{"compound": "alpha-CaH2", "method": "derived from the RPA on formation and cohesion (on r2SCAN's orbitals)", "E_form(RPA) normalised by the number of H atoms [eV]": -0.955}